Simulation summary

According to PET-OMAD-S (machine-learned potential), intermetallic CaHf4Zn5 in P4/mmm, No. 123 has a unit-cell volume of 183.1 Å³ and a number of atoms in the cell of 10.
According to r2SCAN+D3(BJ), Hf2GeS4Se2 in Cm, No. 8 has a unit-cell volume (Z = 2) of 419.5 Å³ and a volume per atom of 23.30 Å³.
At the PBE+U level, MnCaGe2O6 in C2/c, No. 15 shows a unit-cell volume of 516.8 Å³, a number of atoms in the cell of 40 and a volume per atom of 12.92 Å³.
According to PET-OMAD-S (machine-learned potential), intermetallic HfMg in Cmcm, No. 63 has a unit-cell volume (8 atoms) of 171.8 Å³.
At the MACE-MPA-0 (machine-learned potential) level, A15 GaMo3 shows a unit-cell volume (Z = 2) of 122.9 Å³ and a volume per atom of 15.36 Å³.
According to r2SCAN, the yttrium aluminum oxide YAlO3 in R-3c, No. 167 has a unit-cell volume (hexagonal axes) of 302.6 Å³ and a number of atoms in the cell of 30.
At the SevenNet-0 (machine-learned potential) level, the scandium indium nitride Sc3InN4 in C2/c, No. 15 shows a unit-cell volume of 377.0 Å³ and a number of formula units Z of 4.
At the PBEsol level, CaTi2O4-type Cr2MgO4 shows a unit-cell volume (Z = 4) of 255.4 Å³.
According to PBEsol, the lead germanide Pb3Ge5 in R3m, No. 160 has a unit-cell volume (hexagonal axes) of 668.3 Å³, a number of formula units Z of 3 and a volume per atom of 27.85 Å³.
According to r2SCAN, the zinc indium aluminum oxide Zn2InAl3O8 in R-3m, No. 166 has a unit-cell volume (hexagonal axes) of 430.2 Å³ and a number of formula units Z of 3.
At the r2SCAN level, the magnesium nickel germanide MgNi2Ge in Fm-3m, No. 225 shows a unit-cell volume (Z = 4) of 199.4 Å³.
According to RPBE+U, hexagonal ZnTe in P63mc, No. 186 has a unit-cell volume (4 atoms) of 121.2 Å³ and a volume per atom of 30.30 Å³.
At the r2SCAN level, Li3Cu2Be in C2/m shows a unit-cell volume of 159.6 Å³, a number of formula units Z of 2 and a volume per atom of 13.30 Å³.
At the r2SCAN+rVV10 level, the calcium lead bismuth telluride Ca3Pb3Bi6Te16 in R-3m, No. 166 shows a unit-cell volume (hexagonal axes, Z = 3) of 2864 Å³.
According to r2SCAN, Lu3Au5 in P-62m has a unit-cell volume of 167.8 Å³ and a number of formula units Z of 1.
At the PBEsol level, LiGaO2 in Pna21 shows a unit-cell volume of 172.1 Å³ and a number of atoms in the cell of 16.
At the r2SCAN level, TiW4C5 in P63/mmc shows a unit-cell volume of 205.6 Å³, a number of formula units Z of 2 and a volume per atom of 10.28 Å³.
According to LDA, intermetallic AlRh in I41/amd, No. 141 has a unit-cell volume (8 atoms) of 106.7 Å³.
At the r2SCAN+rVV10 level, BiIn2S4 in Imma shows a unit-cell volume of 717.1 Å³ and a number of formula units Z of 4.
According to PBEsol, the zirconium ruthenium antimonide Zr5RuSb2 in I4/mcm, No. 140 has a unit-cell volume of 669.8 Å³, a number of formula units Z of 4 and a volume per atom of 20.93 Å³.
At the PBE level, the calcium cobalt nickel germanide Ca2CoNi2Ge2 in Pmma, No. 51 shows a unit-cell volume of 253.0 Å³, a number of formula units Z of 2 and a volume per atom of 18.07 Å³.
According to PBEsol, Mg2AgBO4 in I-42m, No. 121 has a unit-cell volume (Z = 2) of 167.4 Å³ and a volume per atom of 10.46 Å³.
According to r2SCAN, intermetallic Mn4OsIr2Ga in I4/mmm, No. 139 has a unit-cell volume (Z = 2) of 219.4 Å³.
According to MACE-MPA-0 (machine-learned potential), intermetallic Zn3Bi2 in Pn-3m, No. 224 has a unit-cell volume of 283.0 Å³ and a number of formula units Z of 2.
According to r2SCAN+rVV10, KGeBr3 in Pna21, No. 33 has a unit-cell volume of 642.8 Å³, a number of atoms in the cell of 20 and a volume per atom of 32.14 Å³.
At the r2SCAN+rVV10 level, the potassium copper phosphide KCuP3 in Fmmm, No. 69 shows a unit-cell volume of 1023 Å³ and a number of atoms in the cell of 40.
According to PBEsol, intermetallic WAg in Pm-3m, No. 221 has a unit-cell volume (2 atoms) of 32.04 Å³ and a volume per atom of 16.02 Å³.
According to PBEsol, the calcium copper oxide CaCuO3 in Pm-3m, No. 221 has a unit-cell volume (5 atoms) of 52.55 Å³.
At the PBEsol level, tetragonal BaO2 shows a unit-cell volume of 97.72 Å³, a number of atoms in the cell of 6 and a volume per atom of 16.29 Å³.
According to optB86b-vdW, C15 Co2Hf has a unit-cell volume (Z = 8) of 316.6 Å³.
According to TM, Ni6SiGe in Fm-3m, No. 225 has a unit-cell volume of 340.9 Å³ and a number of atoms in the cell of 32.
At the RPBE+D3 level, the mercury zinc telluride Hg2ZnTe3 in C2, No. 5 shows a unit-cell volume (12 atoms) of 364.3 Å³.